{"formula": "Ta3AlC2", "sg": "P63/mmc", "case": "C 1s core level, reference: graphite, in space group 194", "xc": "r2SCAN", "binding energy from the Fermi level [eV]": 283.05, "binding energy shift [eV]": -1.35, "initial state part of the shift [eV]": -0.24, "screening part of the shift [eV]": -1.10}
{"formula": "CaBiF5", "sg": "C2/c, monoclinic", "xc": "PET-MAD-S 1.6+D3(BJ) (machine-learned potential)", "formation energy [eV per atom]": -3.30}
{"formula": "FePd9Ga2", "sg": "P4/mmm, tetragonal", "xc": "r2SCAN", "states at the Fermi level per eV per atom of its element (Fe 3d)": 0.44, "states at the Fermi level per eV per atom of its element (Pd 4d)": 0.72, "states at the Fermi level per eV per atom of its element (Ga 4s)": 0.15, "states at the Fermi level per eV per atom of its element (Ga 4p)": 0.14}
{"formula": "TlCaCo2Cl8", "sg": "P-1, triclinic", "case": "Cl 2p level, reference: BiOCl, in space group 129", "xc": "r2SCAN", "binding energy from the valence band top [eV]": 195.99, "binding energy shift [eV]": 0.49, "initial state part of the shift [eV]": 0.95, "screening part of the shift [eV]": -0.46}
{"formula": "La7ScAl8O24", "sg": "Pm-3m, cubic", "xc": "r²SCAN shifted to the HSE06 gap", "onset of direct absorption at 10 per μm [eV]": 4.72, "direct absorption at 589 nm [per μm]": 0.00, "efficiency of an ideal solar cell 0.5 μm thick by direct absorption [%]": 0.0}
{"formula": "zinc telluride (ZnTe)", "sg": "P4_2/mnm, tetragonal", "case": "+4.5% [110]/[001] shear strain", "xc": "HSE06", "mean distance to the nearest neighbour [Å]": 2.632, "shortest distance from Te to its first shell of neighbours [Å]": 2.625, "longest distance from Te to its first shell of neighbours [Å]": 2.695}
{"formula": "Sc2PtAs", "sg": "Cmcm", "xc": "r2SCAN", "net magnetic moment [μB per atom]": 0.00}
{"formula": "2D heterostructure WSe2/MoSe2", "xc": "r²SCAN+rVV10", "binding energy [meV/Å²]": 17.39, "spacing [Å]": 3.547, "interface dipole [eV]": -0.045}
{"formula": "KNaOsO4", "sg": "I-4", "xc": "r2SCAN", "volume [Å³ per atom]": 19.2}
{"formula": "CeIn7(BO3)8", "sg": "R-3, rhombohedral", "case": "neutral O monovacancy (VO)", "xc": "r2SCAN", "change of the net moment by a vacancy [μB]": 0.00}
{"formula": "Hf2N2S", "sg": "P-3m1, trigonal", "case": "Fe at the Hf position (FeHf)", "xc": "r²SCAN with HSE06 band edges", "remark": "further charges may be stable", "zero phonon line (electron capture at charge 0) [eV]": 1.48, "relaxation energy (electron capture at charge 0) [eV]": 0.56, "mean phonon energy (electron capture at charge 0) [meV]": 73, "lower bound on the Huang Rhys factor (electron capture at charge 0)": 7.6, "classical barrier to nonradiative capture (electron capture at charge 0) [eV]": 0.38, "emission peak if radiative (electron capture at charge 0) [eV]": 0.92}
{"formula": "Cs2BrF", "sg": "P4/nmm, tetragonal", "xc": "HSE06", "calculated band gap [eV]": 5.45}
{"formula": "La2Mg4CoRh", "sg": "Amm2", "xc": "r2SCAN", "resistivity times mean free path along worst axis [×10⁻¹⁶ Ω m²]": 30.5, "spin polarisation of current [%]": 11}
{"formula": "CaZr(SO4)3", "sg": "R3c, rhombohedral", "xc": "r2SCAN", "mean electron effective mass [electron masses]": 4.90}
{"formula": "aluminium thiophosphate (AlPS4)", "sg": "C2/m, monoclinic", "case": "two-dimensional (2D) nanosheet, N = 2 layers", "xc": "rVV10", "cleavage energy [J/m²]": 0.35}
{"formula": "Pd2PtGa", "sg": "Fmmm, orthorhombic", "xc": "r2SCAN", "field gradient Vzz (Ga) [×10²¹ V/m²]": -5.26, "field gradient's asymmetry (Ga)": 0.01, "quadrupole coupling size (Ga) [MHz]": 21.8, "highest NQR line (Ga) [MHz]": 10.9}